DFT results

With r2SCAN+U, we obtain for Na2NiO2 (Cmc21) an average Bader volume of Na of 8.2 Å³, an average Bader volume of Ni of 13.1 Å³ and an average Bader volume of O of 14.3 Å³.
With r2SCAN+rVV10, we obtain for C$_{28}$H$_{22}$CuN$_{8}$O$_{6}$ (No. 2) an average Bader volume of Cu of 13.6 Å³, an average Bader volume of C of 9.5 Å³, an average Bader volume of O of 16.6 Å³, an average Bader volume of N of 14.1 Å³ and an average Bader volume of H of 4.6 Å³.
Calculations on C$_{22}$H$_{46}$N$_{6}$S$_{2}$ (No. 2) with r2SCAN+rVV10 yield an average Bader volume of C of 7.8 Å³, an average Bader volume of H of 6.4 Å³, an average Bader volume of N of 12.3 Å³ and an average Bader volume of S of 32.8 Å³.
With r2SCAN, we obtain for Ca2Pd (P-62m) an average Bader volume of Ca of 16.8 Å³ and an average Bader volume of Pd of 47.2 Å³.
Calculations on Cl6 Mg2 V1 (No. 12) with r2SCAN+U+rVV10 yield an average Bader volume of Mg of 5.4 Å³, an average Bader volume of V of 11.3 Å³ and an average Bader volume of Cl of 29.2 Å³.
With r2SCAN+rVV10, we obtain for Cs2 Ge1 Hg2 I4 (No. 139) an average Bader volume of Cs of 37.1 Å³, an average Bader volume of Hg of 34.1 Å³, an average Bader volume of Ge of 19.4 Å³ and an average Bader volume of I of 46.1 Å³.
With r2SCAN, we obtain for Ca1 Ir2 O9 Sr3 (No. 14) an average Bader volume of Sr of 16.2 Å³, an average Bader volume of Ca of 10.5 Å³, an average Bader volume of Ir of 11.2 Å³ and an average Bader volume of O of 12.9 Å³.
With r2SCAN, we obtain for potassium yttrium pyrophosphate (No. 14) an average Bader volume of K of 21.6 Å³, an average Bader volume of Y of 12.6 Å³, an average Bader volume of P of 2.8 Å³ and an average Bader volume of O of 17.7 Å³.
With r2SCAN+rVV10, we obtain for Sb2Te2O7 (C2/m) an average Bader volume of Sb of 19.6 Å³, an average Bader volume of Te of 17.1 Å³ and an average Bader volume of O of 14.5 Å³.
Calculations on CaAl2TeO6 (C2/c) with r2SCAN yield an average Bader volume of Ca of 11.7 Å³, an average Bader volume of Al of 3.6 Å³, an average Bader volume of Te of 16.5 Å³ and an average Bader volume of O of 16.1 Å³.
With r2SCAN, we obtain for Rh2 Ta1 Ti3 (No. 123) an average Bader volume of Ti of 10.2 Å³, an average Bader volume of Ta of 21.8 Å³ and an average Bader volume of Rh of 20.5 Å³.
Calculations on Pt4Cu15Au (P4/mmm) with r2SCAN yield an average Bader volume of Pt of 17.7 Å³, an average Bader volume of Cu of 10.9 Å³ and an average Bader volume of Au of 17.9 Å³.
With r2SCAN, we obtain for B2 Fe5 (No. 65) an average Bader volume of Fe of 10.7 Å³ and an average Bader volume of B of 7.3 Å³.
With r2SCAN, we obtain for Mg8Ga2Ge (C2/m) an average Bader volume of Mg of 9.8 Å³, an average Bader volume of Ga of 50.7 Å³ and an average Bader volume of Ge of 49.8 Å³.
With r2SCAN+rVV10, we obtain for Ac1 Rb1 S3 Sn1 (No. 11) an average Bader volume of Rb of 29.5 Å³, an average Bader volume of Ac of 25.4 Å³, an average Bader volume of Sn of 25.3 Å³ and an average Bader volume of S of 37.0 Å³.
With r2SCAN+rVV10, we obtain for I1 K2 O1 Rb1 (No. 123) an average Bader volume of Rb of 27.8 Å³, an average Bader volume of K of 22.6 Å³, an average Bader volume of O of 21.9 Å³ and an average Bader volume of I of 58.0 Å³.
With r2SCAN, we obtain for Ag1 Bi1 O7 P2 (No. 14) an average Bader volume of Ag of 18.5 Å³, an average Bader volume of Bi of 17.8 Å³, an average Bader volume of P of 2.8 Å³ and an average Bader volume of O of 15.0 Å³.
With r2SCAN+U+rVV10, we obtain for FeScO2Cl2 (Pmm2) an average Bader volume of Fe of 8.5 Å³, an average Bader volume of Sc of 8.8 Å³, an average Bader volume of O of 13.3 Å³ and an average Bader volume of Cl of 30.3 Å³.
Calculations on H1 P1 Ra1 Zn1 (No. 156) with r2SCAN yield an average Bader volume of Ra of 29.2 Å³, an average Bader volume of Zn of 15.3 Å³, an average Bader volume of P of 30.5 Å³ and an average Bader volume of H of 8.2 Å³.
With r2SCAN, we obtain for B2 SmTl an average Bader volume of Sm of 22.2 Å³ and an average Bader volume of Tl of 34.1 Å³.
With r2SCAN+rVV10, we obtain for Ni1 Se1 Te2 Y4 (No. 10) an average Bader volume of Y of 16.8 Å³, an average Bader volume of Ni of 30.7 Å³, an average Bader volume of Te of 39.8 Å³ and an average Bader volume of Se of 31.8 Å³.
Calculations on K4SnTe2Se2 (Pnma) with r2SCAN+rVV10 yield an average Bader volume of K of 23.5 Å³, an average Bader volume of Sn of 22.2 Å³, an average Bader volume of Te of 60.4 Å³ and an average Bader volume of Se of 44.7 Å³.
With r2SCAN+U+rVV10, we obtain for Cl8 Co2 Hg1 K1 (No. 2) an average Bader volume of K of 23.2 Å³, an average Bader volume of Hg of 19.4 Å³, an average Bader volume of Co of 12.1 Å³ and an average Bader volume of Cl of 29.4 Å³.
With r2SCAN+U, we obtain for K5FeO4 (Pbca) an average Bader volume of K of 20.5 Å³, an average Bader volume of Fe of 9.8 Å³ and an average Bader volume of O of 19.5 Å³.
Calculations on Ac1 Al1 O6 Pu1 (No. 149) with r2SCAN+U yield an average Bader volume of Al of 3.3 Å³, an average Bader volume of Ac of 22.7 Å³, an average Bader volume of Pu of 13.8 Å³ and an average Bader volume of O of 15.1 Å³.
Calculations on Ba3SrY2Sb2O12 (R3) with r2SCAN yield an average Bader volume of Ba of 22.5 Å³, an average Bader volume of Sr of 17.6 Å³, an average Bader volume of Y of 11.8 Å³, an average Bader volume of Sb of 8.7 Å³ and an average Bader volume of O of 14.1 Å³.
With r2SCAN+rVV10, we obtain for Ba2 Mn1 Se5 Sn1 (No. 36) an average Bader volume of Ba of 26.8 Å³, an average Bader volume of Mn of 13.9 Å³, an average Bader volume of Sn of 20.7 Å³ and an average Bader volume of Se of 33.9 Å³.
Calculations on Ag1 As1 K2 O4 (No. 82) with r2SCAN yield an average Bader volume of K of 19.5 Å³, an average Bader volume of Ag of 21.6 Å³, an average Bader volume of As of 8.1 Å³ and an average Bader volume of O of 16.5 Å³.
With r2SCAN, we obtain for γ-lithium beryllium silicate an average Bader volume of Li of 3.0 Å³, an average Bader volume of Be of 1.4 Å³, an average Bader volume of Si of 2.8 Å³ and an average Bader volume of O of 15.5 Å³.
With r2SCAN, we obtain for Au2 Ba6 Pd1 (No. 58) an average Bader volume of Ba of 46.2 Å³, an average Bader volume of Pd of 46.7 Å³ and an average Bader volume of Au of 54.3 Å³.
Calculations on Mn2 Si2 Th1 (No. 139) with r2SCAN yield an average Bader volume of Th of 22.1 Å³, an average Bader volume of Mn of 13.5 Å³ and an average Bader volume of Si of 19.6 Å³.
With r2SCAN, we obtain for Ir6 Ni5 V1 (No. 71) an average Bader volume of V of 8.2 Å³, an average Bader volume of Ni of 9.7 Å³ and an average Bader volume of Ir of 15.8 Å³.